First-principles data

At the r²SCAN level, RbLiS [P4/nmm] shows a volume of the unit cell of 141.3 Å³ and a number of formula units Z of 2.
According to r²SCAN, SmHO [P4/nmm] has a volume of the conventional unit cell (Z = 8) of 328.1 Å³.
According to HSE, MnRu2Al3 [P4/mmm] (remark: doubtful) has a cell volume V of 82.81 Å³ and a number of formula units Z of 1.
According to r²SCAN, HfTa$_{2}$C$_{3}$ [P-3m1] has a unit-cell volume (Z = 2) of 162.4 Å³.
According to optPBE-vdW, ZrAuAgZn [Imm2] has a volume of the conventional unit cell of 146.0 Å³ and a number of atoms in the cell of 8.
According to GGA-PBEsol, AgOs3O9 [P6/mmm] has a unit cell volume (Z = 1) of 169.8 Å³ and a volume per atom of 13.06 Å³.
At the HSE level, Cs$_{3}$La$_{3}$Te$_{5}$S [Cm] shows a cell volume of 1005 Å³ and a number of atoms in the cell of 24.
According to r²SCAN, Zr$_{2}$IrSn [Amm2] has a cell volume V (8 atoms) of 167.4 Å³ and a volume per atom of 20.92 Å³.
According to r²SCAN, RuTaO$_{4}$ [C2/m] has a unit cell volume of 269.3 Å³ and a number of formula units Z of 4.
According to r²SCAN+rVV10, Si$_{2}$Te [Cmcm] has a unit cell volume (Z = 4) of 310.8 Å³.
At the r²SCAN+SOC level, Au$_{3}$PtGa$_{4}$ [P4/mmm] shows a unit-cell volume (Z = 1) of 132.2 Å³ and a volume per atom of 16.53 Å³.
At the rev-vdW-DF2 level, B2 RbBr shows a volume of the conventional unit cell (Z = 1) of 68.67 Å³.